Crystal  Functional  Remark  Electronic permittivity of the film along the normal
monoclinic ZrO2 (110) on top of graphene  r²SCAN+rVV10  this method missed its lab check  4.99